First-principles data

HfAg$_3$ (space group Pmmn), start: r²SCAN by G0W0 from r2SCAN => G0W0 electron lifetime at 2 eV 5.0 fs, single-shot GW inelastic MFP of excited electrons at 2 eV 1.19 nm, hot-hole lifetime at 2 eV (G0W0) 5.6 fs, hot-hole inelastic mean free path λ$_h$ at 2 eV from one-shot GW 3.3 nm, single-shot GW inelastic MFP of excited electrons at 5 eV 0.6 nm
LiSrIn$_4$ (space group Cmcm), start: r²SCAN by G0W0 from r2SCAN => G0W0 electron lifetime at 2 eV 9.52 fs, single-shot GW inelastic MFP of excited electrons at 2 eV 6.4 nm, hot-hole lifetime at 2 eV (G0W0) 5.2 fs, hot-hole inelastic mean free path λ$_h$ at 2 eV from one-shot GW 3.4 nm, single-shot GW inelastic MFP of excited electrons at 5 eV 1.0 nm
MgTi$_3$N$_4$ (space group Cmmm) by G0W0 from r2SCAN => G0W0 electron lifetime at 2 eV 2.6 fs, single-shot GW inelastic MFP of excited electrons at 2 eV 0.5 nm, single-shot GW inelastic MFP of excited electrons at 5 eV 0.3 nm, hot-hole lifetime at 2 eV (G0W0) 9.3 fs, hot-hole inelastic mean free path λ$_h$ at 2 eV from one-shot GW 3.9 nm
Ti2Ge3 (space group Cmce) by G0W0 from r2SCAN => G0W0 electron lifetime at 2 eV 6.9 fs, single-shot GW inelastic MFP of excited electrons at 2 eV 1.2 nm, single-shot GW inelastic MFP of excited electrons at 5 eV 0.4 nm, hot-hole lifetime at 2 eV (G0W0) 6.1 fs, hot-hole inelastic mean free path λ$_h$ at 2 eV from one-shot GW 1.8 nm
distorted 1T-NbTe$_2$ by G0W0 from r2SCAN => G0W0 electron lifetime at 2 eV 5.6 fs, single-shot GW inelastic MFP of excited electrons at 2 eV 1.1 nm, single-shot GW inelastic MFP of excited electrons at 5 eV 1.1 nm, hot-hole lifetime at 2 eV (G0W0) 5.6 fs, hot-hole inelastic mean free path λ$_h$ at 2 eV from one-shot GW 1.8 nm
PdTe2 (space group Pnma), start: r²SCAN by G0W0 from r2SCAN => G0W0 electron lifetime at 2 eV 4.6 fs, single-shot GW inelastic MFP of excited electrons at 2 eV 2.0 nm, hot-hole lifetime at 2 eV (G0W0) 7.5 fs, hot-hole inelastic mean free path λ$_h$ at 2 eV from one-shot GW 3.1 nm, single-shot GW inelastic MFP of excited electrons at 5 eV 2.1 nm
MgPt$_2$Zn$_4$ (space group P4$_2$/mnm), start: r²SCAN by G0W0 from r2SCAN => G0W0 electron lifetime at 2 eV 11.7 fs, single-shot GW inelastic MFP of excited electrons at 2 eV 8.8 nm, hot-hole lifetime at 2 eV (G0W0) 11.1 fs, hot-hole inelastic mean free path λ$_h$ at 2 eV from one-shot GW 3.4 nm, single-shot GW inelastic MFP of excited electrons at 5 eV 2.29 nm
L12 ScAl$_3$ (space group Pm-3m) by G0W0 from r2SCAN => G0W0 electron lifetime at 2 eV 11.0 fs, single-shot GW inelastic MFP of excited electrons at 2 eV 5.6 nm, single-shot GW inelastic MFP of excited electrons at 5 eV 1.1 nm, hot-hole lifetime at 2 eV (G0W0) 10.1 fs, hot-hole inelastic mean free path λ$_h$ at 2 eV from one-shot GW 7.6 nm
Ta$_4$CN (space group P-3m1) by G0W0 from r2SCAN => G0W0 electron lifetime at 2 eV 10.3 fs, single-shot GW inelastic MFP of excited electrons at 2 eV 5.3 nm, single-shot GW inelastic MFP of excited electrons at 5 eV 0.7 nm, hot-hole lifetime at 2 eV (G0W0) 14.9 fs, hot-hole inelastic mean free path λ$_h$ at 2 eV from one-shot GW 4.4 nm
Li3Ag6In (space group P21/m) by G0W0 from r2SCAN => G0W0 electron lifetime at 2 eV 7.9 fs, single-shot GW inelastic MFP of excited electrons at 2 eV 6.8 nm, single-shot GW inelastic MFP of excited electrons at 5 eV 1.67 nm, hot-hole lifetime at 2 eV (G0W0) 7.7 fs, hot-hole inelastic mean free path λ$_h$ at 2 eV from one-shot GW 6.1 nm